LDA gives Ba$_{3}$Cr$_{2}$O$_{8}$ (R$\bar{3}$m) (remark: other calculations of this phase find no net moment) a total spin moment of 2.00 μB per formula unit. r²SCAN predicts that CaTh$_{3}$As$_{4}$ (Pm$\bar{3}$m) has a magnetic moment per formula unit of 0.00 μB. r²SCAN gives ZnSnO$_{2}$ (C2/m) a total spin moment of 0.00 μB per formula unit. r2SCAN+U predicts that Ba$_{4}$NpPu$_{3}$O$_{12}$ (R$\bar{3}$) has a total spin moment of 9.0 μB/formula unit. r²SCAN predicts that PbMnO$_{3}$ (C2/c) has a net magnetic moment of 0.00 μB per formula unit. GGA-PBE gives Ni$_{6}$Fe$_{3}$Se$_{4}$S$_{4}$ (R3m) a total magnetic moment of 4.00 μB/formula unit. r2SCAN+rVV10 predicts that EuYAgTe$_{3}$ (Cmcm) has a total magnetic moment per formula unit of 7.00 μB. r2SCAN+rVV10 gives Cu$_{3}$Ni$_{2}$S$_{12}$ (P2/m) (remark: the magnetic order is undecided) a magnetic moment of 1.62 μB/formula unit. r2SCAN+rVV10 predicts that ScGaTeO$_{6}$ (P321) has a net magnetic moment of 0.00 μB/formula unit. r²SCAN predicts that VRuB (P$\bar{6}$2m) has a magnetic moment per formula unit of 0.52 μB. HSEsol predicts that MnFePtNi$_{3}$ (P4mm) (remark: another spin order may be lower) has a magnetic moment per formula unit of 9.82 μB. r²SCAN gives BaSr$_{2}$RhO$_{6}$ (P2$_{1}$/c) a net moment per formula unit of 0.00 μB. r2SCAN+rVV10 predicts that Y$_{5}$Rh$_{2}$Te$_{2}$ (Cmce) has a total magnetic moment per formula unit of 1.00 μB. AM05 predicts that Cu$_{2}$CdZnO$_{4}$ (Pm) has a net moment per formula unit of 0.00 μB. r2SCAN+rVV10 predicts that Sc$_{2}$TiSnO$_{6}$ (P6$_{3}$/mcm) has a magnetic moment per formula unit of 0.00 μB. r²SCAN predicts that HoNi2P2 (No. 139) (remark: 4f moments left out) has a net magnetic moment of 0.00 μB per formula unit. r2SCAN+rVV10 predicts that Ca$_{2}$Cu (Pnma) has a total magnetic moment per formula unit of 0.00 μB. GGA-PBEsol predicts that rhombohedral KNbO3 (R3m) has a total spin moment of 0.00 μB/formula unit. r²SCAN gives BaCu$_{3}$SbO$_{5}$ (P222$_{1}$) a total spin moment of 0.00 μB/formula unit. r²SCAN predicts that Gd$_{3}$InO$_{6}$ (R$\bar{3}$) has a total magnetic moment of 0.00 μB per formula unit. r²SCAN predicts that LaFe$_{3}$Ge (P4/nmm) has a total spin moment of 0.00 μB/formula unit. PBE+U predicts that RbCuFeO$_{2}$ (C2/m) has a magnetic moment per formula unit of 0.00 μB. r²SCAN gives Bi$_{8}$VSb$_{7}$O$_{32}$ (P$\bar{1}$) a net magnetic moment of 0.00 μB/formula unit. PBEsol+SOC gives CuAgMnSiTe4 (I-4) (remark: another spin order may be lower) a net moment of 4.98 μB/formula unit.